Calculated properties

Within DFT-PBEsol, V4GaPb (space group P4/mmm) (lattice fixed to that of V4GaGe) is found to have a R(589 nm) of 49.07 %, a refractive index at 589 nm of 3.888, an extinction coefficient at 589 nm of 2.578, a refractive index at 193 nm of 1.589 and an extinction coefficient at 193 nm of 2.238. Within DFT-PBEsol, Ba2AsTaO6 (space group Fm-3m) is found to have a R(589 nm) of 22.19 %, a refractive index at 589 nm of 2.781, an extinction coefficient at 589 nm of 0.006, a refractive index at 193 nm of 1.780 and an extinction coefficient at 193 nm of 1.416.